Calculated properties

With r²SCAN+rVV10 with HSE06 band edges, we obtain for a C dopant on a Sb site (C_{Sb}) in chalcopyrite ZnSnSb2 (growth conditions most conducive to defect formation) a defect formation energy of the 0 charge state for EF at the valence band edge of 2.88 eV and a defect formation energy of the -1 charge state for EF at the valence band edge of 2.89 eV.
Calculations on a H interstitial (H_{i}) in ZrCuSiAs-type LaZnAsO (P4/nmm, #129) (growth conditions most conducive to defect formation) with r²SCAN with HSE06 band edges yield a defect formation energy of the +1 charge state for EF at the valence band edge of 1.21 eV and a defect formation energy of the -1 charge state for EF at the valence band edge of 2.86 eV.
With r²SCAN with HSE06 band edges, we obtain for the F self-interstitial (F_{i}) in BiB2O4F (P3_2, #145) (growth conditions most conducive to defect formation) a defect formation energy of the 0 charge state for EF at the valence band edge of 3.10 eV and a defect formation energy of the -1 charge state for EF at the valence band edge of 4.34 eV.
Calculations on interstitial O in SrSnO3 (Cmcm) (in the growth that favours it most) with r²SCAN with HSE06 band edges (remark: further charges may be stable) yield a defect formation energy of the +1 charge state for EF at the valence band edge of 1.72 eV, a defect formation energy of the 0 charge state for EF at the valence band edge of 2.98 eV, a defect formation energy of the -1 charge state for EF at the valence band edge of 6.92 eV and a defect formation energy of the -2 charge state for EF at the valence band edge of 10.60 eV.
Calculations on the O self-interstitial (O_{i}) in KErO2 (potassium erbium oxide) (R-3m, #166) (growth conditions most conducive to defect formation) with r²SCAN with HSE06 band edges yield a defect formation energy of the +1 charge state for EF at the valence band edge of 1.39 eV, a defect formation energy of the 0 charge state for EF at the valence band edge of 2.38 eV, a defect formation energy of the -1 charge state for EF at the valence band edge of 5.61 eV and a defect formation energy of the -2 charge state for EF at the valence band edge of 9.05 eV.
With r²SCAN+rVV10 with HSE06 band edges, we obtain for a Mg-site vacancy (V_{Mg}) in MgHg3S4 (magnesium mercury sulfide) (P-43m, #215) (growth conditions most conducive to defect formation) a defect formation energy of the +4 charge state for EF at the valence band edge of -0.94 eV, a defect formation energy of the +3 charge state for EF at the valence band edge of -0.23 eV, a defect formation energy of the +2 charge state for EF at the valence band edge of 0.05 eV, a defect formation energy of the +1 charge state for EF at the valence band edge of 1.12 eV, a defect formation energy of the 0 charge state for EF at the valence band edge of 1.55 eV and a defect formation energy of the -2 charge state for EF at the valence band edge of 3.17 eV.
With r²SCAN with HSE06 band edges, we obtain for a Ni dopant on a Ta site (Ni_{Ta}) in Ta2Pd3Se8 (tantalum palladium selenide) (Pbam, #55) (growth conditions most conducive to defect formation) a defect formation energy of the -1 charge state for EF at the valence band edge of 2.71 eV, a defect formation energy of the -2 charge state for EF at the valence band edge of 3.98 eV and a defect formation energy of the -3 charge state for EF at the valence band edge of 5.42 eV.
Calculations on a Ce-site vacancy (V_{Ce}) in ceria (CeO2) (Fm-3m, #225) (growth conditions most conducive to defect formation) with r²SCAN with HSE06 band edges yield a defect formation energy of the +4 charge state for EF at the valence band edge of 2.26 eV, a defect formation energy of the +3 charge state for EF at the valence band edge of 3.12 eV, a defect formation energy of the +2 charge state for EF at the valence band edge of 4.54 eV, a defect formation energy of the +1 charge state for EF at the valence band edge of 5.61 eV, a defect formation energy of the 0 charge state for EF at the valence band edge of 6.89 eV and a defect formation energy of the -1 charge state for EF at the valence band edge of 8.29 eV.